Calculated properties

WCrSi4C6 (P3m1), +2.4% biaxial strain in the (0001) plane by AM05 → total magnetic moment per atom 0.16 Bohr magnetons per atom
2H-tin disulfide (P-3m1, No. 164) by r2SCAN+rVV10 → effective hole mass parallel to the ab plane 3.6 m_e, c-axis hole effective mass 0.49 m_e
P63/mmc AlTi4N3(0001) on P-4m2 InGaP2(100) [zincblende (110)] by r2SCAN+rVV10 (remark: this method failed a lab check: work of separation) → ideal work of separation (W_sep) 3.13 J/m^2
SrHgO2 (R-3m) by r²SCAN → average longitudinal optical (LO) phonon energy 44 meV
NbTiFe (Imma) by MACE-MPA-0 (machine-learned potential) (remark: doubtful: it relaxed to a cell whose proportions differ from the given one's by over 8%) → formation energy per atom -0.11 eV per atom
Cu2GeS4Sr (C2, No. 5) by r2SCAN + SOC → r2SCAN+SOC band gap 1.19 eV [experimental value: Cu2GeS4Sr (trigonal): band gap = 2.8 eV]
copper gallium sulfide (Pmn21, No. 31), free carriers (electrons) by HSE06 + SOC → S (300 K, doping 1e+18 cm⁻³) -276 μV/K, S (300 K, doping 1e+19 cm⁻³) -109 μV/K, S (300 K, doping 1e+20 cm⁻³) -32 μV/K
CrLaO6Sn (P-31c, No. 163) by r2SCAN+U shifted to the HSE06 gap → theoretical E_onset − Eg 0.03 eV, direct-transition absorption onset at α = 10 × 10⁴ cm⁻¹ 2.13 eV, linear absorption coefficient (direct transitions, 589 nm) 4.0 per μm, theoretical maximum power conversion efficiency of a 0.5 μm thick solar cell from direct absorption 20.3 %
Be13Gd(100) surface (Fm-3c, No. 226), outermost layer half a layer of Gd, subsurface 2 Be by r²SCAN → outward relaxation of surface Gd atoms relative to the slab center -0.05 Å
AlCrGa2O6 (R3, No. 146) by HSE → theoretical smallest direct gap 5.28 eV
Cu5LaZn7 (Imm2, No. 44) by r²SCAN → La 5d electron count per atom (filled states) 3.1, centroid of the occupied La 5d PDOS (EF = 0) -2.24 eV, La 4f electron count per atom (filled states) 0.2, centroid of the occupied La 4f PDOS (EF = 0) -2.17 eV, Cu 3d electron count per atom (filled states) 9.8, centroid of the occupied Cu 3d PDOS (EF = 0) -3.20 eV
O8P2RbTa (C2/m, No. 12) by r²SCAN → hull distance 0.0 meV/atom, cohesive energy of the solid 5.86 eV per atom, ρ 3.98 g/cc, formation enthalpy with spin-orbit coupling -2.675 eV per atom
F2MnNiO2 (P2/c, No. 13) by r2SCAN+U → hull distance 42 meV/atom, ρ 5.03 g/cc
Al8Ba15Bi8O48Sr (R3m, No. 160) by r²SCAN → formation energy per atom -2.36 eV per atom
Ga3Pt2Sc3 (P-62m, No. 189) by r2SCAN+SOC → cell volume per atom 18.2 Å³ per atom
AlCoIrY2 (Imm2, No. 44) by r²SCAN → average Bader charge of Y 1.59 e, average Bader charge of Co -1.32 e, average Bader charge of Ir -2.64 e, average Bader charge of Al 0.77 e
Mn2P2Sr (I4/mmm, No. 139) by HSE → theoretical smallest direct gap 1.32 eV
Sr2SiS4 (Fddd) by r2SCAN+rVV10 → ρ 2.95 g/cc, cohesive energy of the solid 4.77 eV per atom [experimental value: Sr2SiS4 (monoclinic, P21/m): density = 3.23 g/cm³ (X-ray density)]
Mn0.25Co0.75B (Pnma), random alloy by r²SCAN → average first-neighbour Mn–B interatomic distance 2.15 Å, average first-neighbour Co–B interatomic distance 2.12 Å
CaNb2Rh3 (P4/mmm, No. 123) by r²SCAN → λ at the reflectance dip 500 nm, reflectance at the dip 46 %
FeMn2Ru (F-43m, No. 216) by r²SCAN → ρ 8.14 g/cc
molybdenum trioxide (R3c, No. 161) by r²SCAN → electronic part of the relative permittivity (εel) 5.23, ionic contribution to the dielectric constant 14.7, refractive index 2.29, optical birefringence 0.235, sub-gap reflectivity R 0.153, electronic polarisability 7.52 Å³ per formula unit [experimental value: MoO3 (Pnma): electronic permittivity = 5.7, refractive index = 2.3]
Co4Si7Ti4 (I4/mmm, No. 139) by r²SCAN → theoretical E_gap 0.00 eV
GeKNO (Pca21, No. 29) by r²SCAN (remark: signs depend on the cell's orientation) → nonlinear optical coefficient d33 2.94 pm/V, nonlinear optical coefficient d31 -1.08 pm/V, nonlinear optical coefficient d32 -0.61 pm/V